EAM (force field) predicts that Ta8Al (I4/mmm) (+1% biaxial strain in the (001) plane) (remark: without LO-TO splitting) has a highest-frequency Γ mode without LO–TO splitting of 243 cm⁻¹.
r²SCAN+U predicts that NiMn2SnO6 (P1) has a m_e* at 20° from the ab-plane normal of 0.89 m₀, an effective electron mass at 10° to the b* axis of 1.2 m₀ and an electron effective mass at 12° from the a axis of 2.5 m₀.
r²SCAN+rVV10 gives rhombohedral CS₁₄ (R3̄m) a formation energy of 0.07 eV atom⁻¹.
CAM-B3LYP gives NaHSe (P21/m) an atomic volume of 19.8 Å3/atom.
HSE06+D3 predicts that GeS2 (P42/nmc) (+3% uniaxial strain along [001]) has a calculated minimum direct band gap of 2.687 eV.
DFT (r2SCAN) predicts that rhombohedral Ga₄PtRh₂Ru (R3̄m) has a formation energy of -0.60 eV atom⁻¹.
DFT (r2SCAN) predicts that YRhZn (Pnma) has an optical absorption per unit volume of a small spherical particle in water between 400 and 700 nm of 14 μm²/μm³ and an optical absorption per unit volume of a small spherical particle in water between 700 and 1350 nm of 5.1 μm²/μm³.
DFT (r2SCAN) predicts that the (0001) 2H-Au surface (top layer Au, then Au) has a shift of the outer Au atoms toward the vacuum, relative to the slab midplane of 0.00 Å.